Computed values

* B6VY2 [P6/mmm]: r2SCAN reflectance dip wavelength 480 nm, R_min at the reflectivity dip 36 %
* In2YZn9 [R-3m]: r2SCAN reflectance dip wavelength 580 nm, R_min at the reflectivity dip 73 %
* Mg3NbPd12 [P4/mmm]: r2SCAN reflectance dip wavelength 460 nm, R_min at the reflectivity dip 55 %
* VCrB [Pnma]: r2SCAN reflectance dip wavelength 500 nm, R_min at the reflectivity dip 54 %
* Al2Ir [Cmcm]: r2SCAN reflectance dip wavelength 450 nm, R_min at the reflectivity dip 37 %
* GaHf4S8 [F-43m]: r2SCAN reflectance dip wavelength 720 nm, R_min at the reflectivity dip 5 %
* Cu3Zr4 [I4/mmm]: r2SCAN reflectance dip wavelength 740 nm, R_min at the reflectivity dip 53 %
* Nd4Sb3 [I-43d]: r2SCAN+rVV10 reflectance dip wavelength 520 nm, R_min at the reflectivity dip 32 %
* GeSr2Zn2 [C2/m]: r2SCAN reflectance dip wavelength 390 nm, R_min at the reflectivity dip 38 %
* AlBa2Ge2Li [Ibam]: r2SCAN reflectance dip wavelength 400 nm, R_min at the reflectivity dip 43 %
* CeNiZn [P-62m]: r2SCAN reflectance dip wavelength 510 nm, R_min at the reflectivity dip 52 %
* Ca2NiSi2 [C2/m]: r2SCAN reflectance dip wavelength 690 nm, R_min at the reflectivity dip 41 %
* Ir6MnNi [P4/mmm]: r2SCAN reflectance dip wavelength 690 nm, R_min at the reflectivity dip 69 %
* Ag4STe2 [C2/m]: r2SCAN reflectance dip wavelength 420 nm, R_min at the reflectivity dip 33 %
* Ir2Nb2Sr [I4/mmm]: r2SCAN reflectance dip wavelength 570 nm, R_min at the reflectivity dip 42 %
* Ba2In6Ir [P-3m1]: r2SCAN reflectance dip wavelength 480 nm, R_min at the reflectivity dip 50 %